| crystal | symmetry | case | theory | minimum direct energy gap E_g from HSE06-based G₀W₀ [eV] | minimum direct gap minus fundamental gap (G0W0 on HSE06) [eV] |
|---|---|---|---|---|---|
| RbTlBiF6 | P21/c | start: HSE06 | G0W0@HSE06 | 4.77 | 0.02 |
| BaSn2P2 | R-3m, rhombohedral | start: HSE06 | G0W0@HSE06 | 0.30 | 0.00 |